r²SCAN + SOC run on Ba₂Bi₂S₅ (barium bismuth sulfide) (C2/m) (remark: The undoped crystal's own electrons and holes change the coefficient by 10 μV/K or more up to 10¹⁸ per cm³ at 900 K, and the second set's often at heavier doping and lower temperature too. Those values hang on the gap, and on giving electrons and holes the same relaxation time. r2SCAN usually makes a gap too narrow. HSE06 gives these bands a gap of 1.28 eV) finished: Seebeck coefficient along the maximum-conductivity direction at zero doping and T = 600 K = 383 μV/K, Seebeck coefficient along the maximum-conductivity direction at zero doping and T = 900 K = 345 μV/K, Seebeck coefficient α without doping (second most conductive axis, T = 600 K) = 32 μV/K, Seebeck coefficient α without doping (second most conductive axis, T = 900 K) = 43 μV/K, undoped Seebeck coefficient along the third-best conducting direction at 600 K = -806 μV/K, undoped Seebeck coefficient along the third-best conducting direction at 900 K = -563 μV/K
r²SCAN+rVV10 run on Sb₂S₂.₆₈₈Se₀.₃₁₂ (Pnma), random solid solution finished: ΔHf = -0.31 eV atom⁻¹
GFN1-xTB (tight binding) run on Ga₅AlIn₂P₆Sb₂ (Pm) finished: energy of mixing ΔE_mix (reference states: InAl₃P₃Sb and InGa₃P₃Sb, both in space group R3m) = -9.635 meV/atom
HSE06 run on ZnSrAsF (P4/nmm), Al_Zn (remark: further charges may be stable) finished: (0/+1) thermodynamic transition level above the valence band edge = 1.49 eV, (0/+1) thermodynamic transition level below the conduction band edge = 0.01 eV
vdW-DF2 run on La4Ni3O10 (Cmce) finished: ΔHf = -2.67 eV atom⁻¹
r²SCAN + SOC run on La₂GeTe (R3m) finished: hole-band spin splitting = 6 meV, α (VB spin splitting) = 0.60 eV Å, conduction-band spin splitting Δc = 5 meV, spin-splitting coefficient αCB = 0.54 eV Å
HSE06 run on Ba₂RuZnN (barium ruthenium zinc nitride) (P4/mmm) (remark: without LO-TO splitting) finished: highest-frequency Γ mode without LO–TO splitting = 646 cm^-1
r²SCAN+U shifted to the HSE06 gap run on Ag₃CoF₆ (silver cobalt fluoride) (Immm) finished: RI at 589 nm (along a) = 1.92, refractive index along the b axis at 589 nm = 1.93, index of refraction along c at a wavelength of 589 nm = 1.96
r2SCAN run on ScGeSe(100) surface (P4/nmm), 9.2 Å thin film finished: mean nearest-neighbour distance = 2.612 angstrom, height difference between the highest and lowest nuclei in the film = 7.843 angstrom, separation of the closest pair of atoms = 2.489 angstrom
r2SCAN run on stannum indium sulfide (R3m) (remark: signs depend on the cell's orientation) finished: piezoelectric coefficient d15 = -3.8 pC/N, piezoelectric coefficient d22 = 0.2 pC/N, piezoelectric coefficient d31 = -1.7 pC/N, piezoelectric coefficient d33 = 2.9 pC/N
r²SCAN+rVV10 run on Au-Sn-Bi compound Au₃SnBi₂ (Cmcm) finished: C_abs/V of a small sphere in water (400–700 nm) = 15 μm²/μm³, C_abs/V of a small sphere in water (700–1350 nm) = 3.2 μm²/μm³
r2SCAN run on FeAl₂B₂ (iron aluminum boride) (P4/mbm) finished: elastic shear modulus = 135 GPa, tensile modulus = 330 GPa, negative ratio of transverse to axial strain = 0.22, density = 4.58 g/cm³, incompressibility K = 195 GPa, universal anisotropy index A^U = 0.53
PBEsol run on LaCuSi (lanthanum copper silicide) (P6₃/mmc), -4.5% strain along the [112̄0] axis, no transverse cell relaxation finished: lowest ω_opt(Γ) (< 0 if imaginary) = 75.27 cm^-1
r2SCAN run on Ca-Ga-Al compound Ca₃Ga₄Al₄ (Immm) finished: imaginary part of the interband dielectric function at 3 eV = 18, imaginary part of the interband dielectric function at 5 eV = 4.9
TM run on PtTeO₄ (I4̄) finished: me* = 0.63 m0
r2SCAN run on TaCu₃Se₂S₂ (Cmm2), at T = 300 K finished: ω at 50% κph accumulation (100 nm grains) = 49 cm^-1, ω at 90% κph accumulation (100 nm grains) = 73 cm^-1
r2SCAN run on Zr-Ti-In compound Zr₂TiIn (C2/m) finished: DOS at the Fermi level = 0.81 per eV per atom
r²SCAN+rVV10 run on half-Heusler BiNiZr(100) surface, without spin polarization finished: work function Φ = 4.02 eV
r2SCAN run on Ca₃Pt₃Si (calcium platinum silicide) (C2/m) finished: avg. Bader charge (Ca) = 1.39 e, avg. Bader charge (Pt) = -1.69 e, avg. Bader charge (Si) = 0.91 e
r2SCAN run on Hf4NiIr (I422) finished: first-neighbor distance r(Ni–Ir) = 2.73 angstrom, first-neighbor distance r(Hf–Ni) = 2.75 angstrom
r2SCAN run on Ta6CoAl2 (P-62m) finished: bulk modulus B0 = 203 GPa
PBEsol run on Na₂MgZrTe₄ (sodium magnesium zirconium telluride) (P2/m) finished: lowest ω_opt(Γ) (< 0 if imaginary) = 27.72 cm^-1
r²SCAN+rVV10 run on SrCl₂(110)/SrN₆(011) junction finished: work of separation W_sep = 0.37 J/m2, minimum interfacial distance = 2.59 angstrom, potential step due to the interface dipole = -0.82 eV
r2SCAN run on TaVGaC (P63/mmc), random alloy finished: volume per atom = 13.1 Å^3/atom